DFT results

According to r2SCAN+rVV10, MgHfNi2 [Fm-3m] has a cell volume (Z = 4) of 232.0 Å³. According to r²SCAN, PdNiCo3Fe5 [Cm, #8] has a unit-cell volume of 238.7 Å³ and a number of formula units Z of 2. According to r²SCAN, Ru2Zr [Fd-3m, #227] has a unit cell volume (24 atoms) of 393.1 Å³. According to MS0, AuRu5 [P4/mmm, #123] has a unit-cell volume of 83.80 Å³ and a number of formula units Z of 1.